Simulation summary

We ran SevenNet-0 (machine-learned potential) on W₃Ru₈Al (#160) and found that its volume of the conventional unit cell (hexagonal axes, Z = 3) is 551.3 Å³.
We ran MACE-MPA-0 (machine-learned potential) on Rb₂RuO₂Cl₄ (#139) and found that its volume of the conventional unit cell is 547.3 Å³, its number of atoms in the cell is 18 and its volume per atom is 30.41 Å³.
When Ta₃Si₂B₄ (#71) is calculated with r²SCAN, the volume of the conventional unit cell (18 atoms) is 193.5 Å³ and the volume per atom is 10.75 Å³.
We ran PBE on SrNi₂In₃ (#191) and found that its volume of the conventional unit cell (18 atoms) is 381.1 Å³.
When In4BSb5 (R3m) is calculated with r²SCAN, the volume of the conventional unit cell (hexagonal axes) is 956.7 Å³ and the number of formula units Z is 3.
When CdMn2ZrO6 (R3) is calculated with r²SCAN, the volume of the conventional unit cell (hexagonal axes) is 341.9 Å³ and the number of atoms in the cell is 30.
We ran r2SCAN+U on Al2CrO5 (C2/c) and found that its volume of the conventional unit cell (32 atoms) is 290.2 Å³.
When Sc₃B (#187) is calculated with r²SCAN, the volume of the conventional unit cell (Z = 8) is 609.0 Å³.
When cubic CaZrO₃ (#221) is calculated with r²SCAN, the volume of the conventional unit cell (5 atoms) is 69.52 Å³.
We ran SevenNet-l3i5 (machine-learned potential) on Al₂O₃ (#115) and found that its volume of the conventional unit cell (Z = 1) is 51.94 Å³ and its volume per atom is 10.39 Å³.
When CoNi (Pm-3m) is calculated with PBEsol, the volume of the conventional unit cell is 21.07 Å³ and the number of formula units Z is 1.
We ran r²SCAN on Cu₂CdTiSTe₃ (#8) and found that its volume of the conventional unit cell is 422.9 Å³ and its number of formula units Z is 2.
We ran r2SCAN+D3(BJ) on V₂W (#164) and found that its volume of the conventional unit cell (3 atoms) is 41.73 Å³.
When HBr₃ (#11) is calculated with r2SCAN+D3(BJ), the volume of the conventional unit cell is 227.3 Å³ and the number of atoms in the cell is 8.
We ran PBEsol on Sc₆Co₅ (#139) and found that its volume of the conventional unit cell (22 atoms) is 341.9 Å³.
We ran r²SCAN on IrCo₅Al₂ (#38) and found that its volume of the conventional unit cell (Z = 2) is 190.9 Å³.